DFT results

C$_{38}$H$_{30}$Cl$_2$O$_2$P$_2$Ru [P$\bar{1}$, No. 2] was studied in r2SCAN+rVV10, where its nearest-neighbour H–C distance equals 1.08 angstrom, its nearest-neighbour C–O distance equals 1.14 angstrom, its d$_{NN}$(C–C) equals 1.39 angstrom, its nearest-neighbour C–P distance equals 1.82 angstrom, its nearest-neighbour Ru–C distance equals 1.93 angstrom and its nearest-neighbour Ru–Cl distance equals 2.43 angstrom.

CoPdGe4 [R-3m] (-1% biaxial strain in the (0001) plane) was studied in DFT (r2SCAN) (remark: without LO-TO splitting), where its highest-frequency Γ mode without LO–TO splitting equals 243 1/cm.

Within r2SCAN+rVV10, Cs$_2$Li$_2$GeS$_4$ [P$\bar{1}$, No. 2] is found to have a theoretical E$_{gap}$ of 2.96 eV.

Within r2SCAN+U, Na5Ce3O8 [R-3m] is found to have a plasma frequency of 0.29 eV, a root mean square (RMS) electron velocity on the Fermi surface of 0.30 ×10⁵ m/s, a ρ$_{0λ}$ product of 184 ×10⁻¹⁶ Ω m², a minimum unscreened plasma frequency of 0.05 eV, a plasma frequency along the direction where it is highest of 0.36 eV and a resistivity scaling figure of merit ρλ for the best axis of 124 ×10⁻¹⁶ Ω m².

the β-BiF$_3$(100)/cubic InP(111)B interface was studied in r2SCAN+rVV10 with HSE06 band edges, where its E$_v$(BiF$_3$) - E$_v$(InP) equals -3.85 eV.

L21 Co$_2$TiAl was studied in DFT (r2SCAN), where its average vacancy-set energy equals 1.99 eV.

Free carriers (electrons) in PtIn$_8$O$_8$ [Fm$\bar{3}$m, No. 225] was studied in r2SCAN+SOC, where its (S²σ/τ)_max at T = 300 K equals 1.4 ×10¹⁰ W/(m K² s), its (S²σ/τ)_max at T = 600 K equals 3.9 ×10¹⁰ W/(m K² s) and its (S²σ/τ)_max at T = 900 K equals 7.0 ×10¹⁰ W/(m K² s).

Within r2SCAN+U, Sr2Cu3O4Br2 [I4/mmm] is found to have a copper 3d occupation number per atom of 9.2, an occupied Cu 3d band centre relative to the VBM of -4.12 eV, an oxygen 2p occupation number per atom of 5.3, an occupied O 2p band centre relative to the VBM of -3.25 eV, a bromine 4p occupation number per atom of 5.7 and an occupied Br 4p band centre relative to the VBM of -2.89 eV.

Within DFT (r2SCAN), a dilute Se solute in MnCu7 [Fm-3m] (remark: it replaces Mn) is found to have an E$_{sol}$ at the solubility limit of 1.87 eV and a relaxation volume ΔV$_{rel}$ of 3.9 Å³ per solute atom.

Within DFT (r2SCAN), FeRhAl$_2$(103) [P4/mmm, No. 123] is found to have a γ$_{surf}$ of 2.01 J/m^2.

Within DFT (r2SCAN), Ag$_2$In$_2$SnS$_6$ [C2/m, No. 12] is found to have an E$_f$ of -0.53 eV atom⁻¹.

P2/c ScTaO4(010) on P42/mnm MnF2(100) was studied in r2SCAN+rVV10, where its W$_{sep}$ equals 0.894 J/m^2, its shortest interatomic distance across the interface equals 2.05 angstrom and its potential step due to the interface dipole equals -1.01 eV.